Compound & Symmetry & System & Functional & Remark & Theoretical band gap [eV] & experiment \\
\hline
orthorhombic B$_{2}$C$_{4}$U$_{3}$ & Immm & - & r²SCAN & - & 0.00 & - \\
Ir2PdGa3 & P4/mmm & +4.5% shear strain between [100] and [001] & HSE06 & - & 0.00 & - \\
rhombohedral OScSi & R$\bar{3}$m & - & HSE06 & - & 0.80 & - \\
trigonal Pt$_{2}$Se$_{4}$Te$_{2}$Zr & P$\bar{3}$m1 & - & HSE06 & - & 0.00 & - \\
monoclinic Ag$_{2}$O$_{8}$Rh$_{3}$ & C2/m & - & HSE06 & - & 0.41 & - \\
Cr$_{2}$Ti & - & slab model of the (10$\bar{1}$0) surface, thickness t ≈ 8 Å & HSE06 & - & 0.00 & - \\
trigonal NiSe$_{2}$ & P$\bar{3}$m1 & (0001) biaxial strain, ε = +1.2% & HSE06+D3(BJ) & - & 0.00 & - \\
rhombohedral BeMg$_{2}$Te$_{5}$Zn$_{2}$ & R3m & - & HLE17 & - & 2.41 & - \\
Ti9SnO20 & C2/m & - & G0W0 with spin-orbit coupling & - & 3.48 & - \\
Ag3Ru4Te8SeCl & Pmn21 & - & r²SCAN & - & 0.00 & - \\
orthorhombic IrPZr & Pnma & (100) surface, 16.2-Å-thick slab & HISS & - & 0.00 & - \\
monoclinic Ag$_{2}$Se$_{3}$Si & P2$_{1}$/c & - & LAK & - & 1.47 & - \\
tetragonal GaReSi & P4/nmm & - & PBEsol & doubtful: the gap is so narrow that the bands may be crossed or inverted & 0.12 & - \\
cubic CaLiSb & F$\bar{4}$3m & - & HSE06 with spin-orbit coupling & - & 1.02 & - \\
A-La$_{2}$O$_{3}$ & - & - & GW (G0W0 from r2SCAN) & - & 5.68 & band gap = 6.0 eV (approximate) \\
tetragonal InPt$_{2}$U & I4/mmm & +3% equibiaxial strain in (001), other strain components zero & HISS & - & 0.00 & - \\